Within a learned potential, quasi-harmonic to first order, at constant pressure, on a structure that the potential relaxed and DFT didn't, GaNb5Sb2 in I4/mcm, tetragonal is found to have a heat capacity at constant pressure at 300 K by a learned potential of 190.4 J/(mol K).
Within PET-OMAD-S (machine-learned potential), L12 PdCu3 is found to have an average linear thermal expansion coefficient at 300 K of 13.90 ppm/K, a Grüneisen parameter at 300 K of 2.140, a Cp(300 K) of 97.04 J/(mol K) and an entropy at 298.15 K of 133.28 J/(mol K).
PaUO4Cl2 in Cm was studied in PET-OMat, harmonic, on a structure that the potential relaxed and DFT didn't, where its upper edge divided by lower edge of the lowest-frequency gap in the phonon spectrum computed with a machine-learning force field (1 without a gap) equals 1, its ZPE (MLIP) equals 43.8 meV per atom and its vibrational entropy at 298 K from a machine-learning potential equals 236.8 J/(mol K).
Sn2K2O3 in I2_13, cubic was studied in self-consistent phonons (a learned potential corrected by r2SCAN, on DFT's structure as the potential relaxed it when warm), where its onset temperature of phonon stability (SCPH, ML potential corrected to r²SCAN) equals 0.0 K, its SCPH static frequency of the lowest cell-doubling phonon at 300 K with an r2SCAN-corrected MLIP equals 41 1/cm, its static ω(Γ) of the lowest optical branch at T = 300 K (SCPH, ML potential corrected to r2SCAN) equals 77 1/cm, its SCPH static frequency of the lowest Γ-point optical mode (if polar) at 300 K with an r2SCAN-corrected MLIP equals 77 1/cm, its SCPH lowest static phonon frequency of the superlattice at 300 K with an interatomic potential corrected to the r2SCAN level equals 35 1/cm and its SCPH phonon entropy Sph(300 K) from an ML potential with an r²SCAN correction equals 217.7 J/(mol K).